- Ni-Be compound NiBe3 [Immm, No. 71], spin-orbit: if heavy: r2SCAN with the coupling to phonons electronic heat capacity coefficient calculated with r2SCAN, after any correction for spin-orbit interaction 2.64 mJ/(mol K²)